Simulation summary

We ran r2SCAN+rVV10 shifted to the HSE06 gap on monoclinic Br5 Sb1 Tl2 [C2] and found that its real part of the refractive index at 589 nm with the electric field 8° off the a axis is 2.28, its refractive index (589 nm, nearly ⊥ ab plane) is 2.43 and its n (E ∥ b, λ = 589 nm) is 3.41.

We ran r2SCAN+rVV10 on amorphous La57Zr43 oxide (remark: a learned potential made the glass; this method failed its lab check; its conductivities tend to be low) and found that its thermal conductivity (Allen-Feldman, 600 K) is 0.876 W/mK.

When K5HBr4 [I4/mmm] is calculated with r2SCAN+rVV10, the E_hull is 27 meV/atom, the cohesive energy is 2.91 eV per atom and the D_calc is 2.57 g/cm^3.

When HfCo2Sn2 [Pmmn] is calculated with r2SCAN meta-GGA, the saturation magnetisation μ_0M_s is 0.093 T and the spin polarisation P(EF) is 28 %.

We ran DFT (PBEsol) on hexagonal Al2 Cu1 In1 O4 [P6̄m2] (remark: doubtful: the gap is so narrow that the bands may be crossed or inverted) and found that its calculated electronic band gap is 0.04 eV.

We ran r2SCAN meta-GGA on Zr-Si glass (36 at.% Si, balance Zr) (remark: a learned potential made the glass) and found that its cv (harmonic, 100 K) is 0.202 kJ/(kg K), its cv (harmonic, 150 K) is 0.267 kJ/(kg K), its cv (harmonic, 200 K) is 0.302 kJ/(kg K), its cv (harmonic, 250 K) is 0.321 kJ/(kg K), its cv (harmonic, 300 K) is 0.333 kJ/(kg K) and its cv (harmonic, 400 K) is 0.346 kJ/(kg K).

We ran r2SCAN+U on a disordered solid solution of NiₓMg₁₋ₓWO₄ (x = 0.375) [P2/c] and found that its E_form is -2.35 eV per atom.

We ran r2SCAN meta-GGA on orthorhombic Al2 Sn3 Sr3 [Cmcm] and found that its absorption cross section per unit volume of a small sphere in water from 400 to 700 nm is 11 μm²/μm³ and its absorption cross section per unit volume of a small sphere in water from 700 to 1350 nm is 5.2 μm²/μm³.

When tetragonal Cu3 Ga16 Sc4 [P4/mmm] is calculated with r2SCAN meta-GGA, the ħω_p (intraband, unscreened) is 4.18 eV, the lowest bare plasma energy over all polarisations is 3.45 eV, the lowest plasmon energy is 14.47 eV, the plasmonic FOM (−Re ε/Im ε) at 633 nm is 0.22, the opaque-surface solar absorptance α_sol is 31 % and the VLT (10 nm film) is 13 %.

We ran DFT (PBEsol) on cubic N1 V4 [Pm3̄m] and found that its minimum optical phonon frequency ω_min at the Γ point (imaginary modes negative) is 192.1 cm⁻¹.

We ran r2SCAN with spin–orbit coupling on conduction electrons in monoclinic B2 Cu2 S3 Se1 [C2] and found that its maximum power factor divided by relaxation time at 300 K is 7.1 ×10¹⁰ W/(m K² s), its maximum power factor divided by relaxation time at 600 K is 24 ×10¹⁰ W/(m K² s) and its maximum power factor divided by relaxation time at 900 K is 45 ×10¹⁰ W/(m K² s).

We ran r2SCAN meta-GGA on orthorhombic Nb6 Sb1 Sn1 [Amm2] and found that its second-order elastic constant C11 is 282 GPa, its second-order elastic constant C12 is 153 GPa, its second-order elastic constant C13 is 78.5 GPa, its second-order elastic constant C22 is 212 GPa, its second-order elastic constant C23 is 127 GPa and its second-order elastic constant C33 is 261 GPa.

When Y2SnS [R-3m] is calculated with r2SCAN meta-GGA, the E_form is -1.50 eV per atom.

We ran r2SCAN+rVV10 on the (100) surface of Ag8PbMg25In6Te40 [P-4] (remark: perhaps lowered by a distortion) and found that its surface energy γ is 0.52 J m-2.

When Au3TiTa3O11 [R-3c] is calculated with r2SCAN with the gap of HSE06, with independent particles, the Im(ñ) of the film at 532 nm is 0.22 and the n_film(532 nm) is 3.04.

We ran SOGGA11-X on tetragonal Al4 Si1 Sn1 Te2 [I4̄] and found that its calculated electronic band gap is 3.13 eV.